With r2SCAN, we obtain for tetragonal IrPd<sub>2</sub>Zn<sub>4</sub> (#139) an Ir–Zn nearest-neighbor distance of 2.59 angstrom and a Pd–Zn nearest-neighbor distance of 2.59 angstrom. With r2SCAN, we obtain for SrRh (P63/mmc) a d<sub>NN</sub>(Rh–Rh) of 2.42 angstrom and a Sr–Rh nearest-neighbor distance of 3.19 angstrom. With r2SCAN, we obtain for tetragonal AgSn<sub>5</sub>As<sub>4</sub> (#139) a Sn–As nearest-neighbor distance of 2.81 angstrom and an Ag–Sn nearest-neighbor distance of 2.87 angstrom. Calculations on orthorhombic Sc<sub>2</sub>Mn<sub>3</sub>Si<sub>5</sub> (#72) with r2SCAN yield a Mn–Si nearest-neighbor distance of 2.26 angstrom and a Sc–Si nearest-neighbor distance of 2.78 angstrom. Calculations on monoclinic MgCrF<sub>5</sub> (#15) with r2SCAN+U yield a Cr–F nearest-neighbor distance of 1.88 angstrom and a Mg–F nearest-neighbor distance of 1.91 angstrom. With r2SCAN+rVV10, we obtain for monoclinic Na<sub>2</sub>PbCeSe<sub>4</sub> (#10) a Ce–Se nearest-neighbor distance of 2.82 angstrom, a Na–Se nearest-neighbor distance of 2.96 angstrom and a Pb–Se nearest-neighbor distance of 3.02 angstrom. Calculations on triclinic Y<sub>6</sub>NiI<sub>10</sub> (#2) with r2SCAN+rVV10 yield an Y–Ni nearest-neighbor distance of 2.63 angstrom and an Y–I nearest-neighbor distance of 3.02 angstrom. With r2SCAN, we obtain for ordered Rb₀.₂K₀.₈H (C2/m) a K–H nearest-neighbor distance of 2.79 angstrom and a Rb–H nearest-neighbor distance of 2.92 angstrom. Calculations on monoclinic FrPN<sub>2</sub> (#15) with r2SCAN yield a P–N nearest-neighbor distance of 1.66 angstrom and a Fr–N nearest-neighbor distance of 3.36 angstrom. With r2SCAN+U, we obtain for Na2CaPuF8 (I-4m2) a Pu–F nearest-neighbor distance of 2.26 angstrom, a Ca–F nearest-neighbor distance of 2.35 angstrom and a Na–F nearest-neighbor distance of 2.40 angstrom. With r2SCAN, we obtain for BaErF5 (C2/c) an Er–F nearest-neighbor distance of 2.20 angstrom and a Ba–F nearest-neighbor distance of 2.67 angstrom. With r2SCAN+U, we obtain for monoclinic NaV(SO<sub>4</sub>)<sub>2</sub> (#12) a S–O nearest-neighbor distance of 1.44 angstrom, a V–O nearest-neighbor distance of 2.00 angstrom and a Na–O nearest-neighbor distance of 2.38 angstrom. Calculations on F₅FeGa (C2/m, no. 12) with r2SCAN+U yield a Ga–F nearest-neighbor distance of 1.85 angstrom and a Fe–F nearest-neighbor distance of 1.93 angstrom. Calculations on tetragonal SmIrSi<sub>3</sub> (#107) with r2SCAN yield an Ir–Si nearest-neighbor distance of 2.34 angstrom and a Sm–Si nearest-neighbor distance of 3.09 angstrom. With r2SCAN+rVV10, we obtain for hexagonal Y<sub>6</sub>RhSb<sub>2</sub> (#189) an Y–Rh nearest-neighbor distance of 2.87 angstrom and an Y–Sb nearest-neighbor distance of 3.20 angstrom. With r2SCAN+rVV10, we obtain for trigonal IrTeSe (#156) an Ir–Se nearest-neighbor distance of 2.53 angstrom and an Ir–Te nearest-neighbor distance of 2.62 angstrom.